Computed values

When monoclinic Li$_{3}$AlGeO$_{5}$ (space group C2/c) is calculated with r2SCAN, the net magnetic moment is 0.00 μB per formula unit.